| crystal | symmetry | functional | result |
|---|---|---|---|
| CsCl-type AuZn | - | r2SCAN+rVV10 | unit-cell volume (2 atoms) 30.91 Å³ |
| Mg₄Pd₁₅Cu | #123 | r2SCAN meta-GGA | unit-cell volume 299.6 Å³; number of atoms in the cell 20 |
| Zr2TiPd5 | I4/mmm | r2SCAN+D3(BJ) | unit-cell volume (Z = 4) 529.7 Å³ |
| VMnRuOs | #216 | r2SCAN meta-GGA | unit-cell volume (Z = 4) 217.0 Å³; volume per atom 13.56 Å³ |
| W₂Ti₂Ge₃Si₅ | #99 | r2SCAN meta-GGA | unit-cell volume 171.9 Å³; number of formula units Z 1 |
| Zn₂(NO₃)Cl₃ | #5 | r2SCAN+rVV10 | unit-cell volume (Z = 2) 343.6 Å³ |
| ZnHg3Se4 | Amm2 | BEEF-vdW | unit-cell volume 502.7 Å³; number of formula units Z 2 |
| NbWO₅ | #107 | vdW-DF-cx | unit-cell volume 256.0 Å³; number of atoms in the cell 14; volume per atom 18.28 Å³ |